First-principles data

Crystal & Space group & Theory & Remark & Result \\
\hline
ScHf$_{3}$Fe$_{8}$ & No. 160 & DFT-r2SCAN & - & volume magnetization μ$_{0M}$ 0.96 T; spin polarization at the Fermi level 4 % \\
Ba$_{3}$CdRuO$_{6}$ & No. 167 & DFT-HSE06 & - & theoretical electronic band gap 1.8 eV \\
Co$_{4}$NiCu & No. 174 & DFT-PBEsol & - & electronic density of states near the Fermi level (within about 0.2 eV) 0.989 states/eV per atom; spin polarisation near the Fermi level -68.62 %; maximum spin magnetic moment on a single atom 1.654 μB; MAE (positive for easy axis) 0.050 meV per atom; volumetric magnetocrystalline anisotropy K$_{mc}$ (positive for easy axis, negative for easy plane) 0.768 MJ/m³; orbital part of the moment on the most strongly magnetic element 0.067 μB \\
junction between β-Al1.25In0.5Ga0.25O3 and β-(In0.125Ga0.875)2O3 on β-(In0.125Ga0.875)2O3(010) & - & a dielectric-dependent hybrid + spin-orbit coupling & this method failed a lab check: barrier for holes & valence band offset E$_{v}$(β-Al1.25In0.5Ga0.25O3) − E$_{v}$(β-(In0.125Ga0.875)2O3) -0.098 eV \\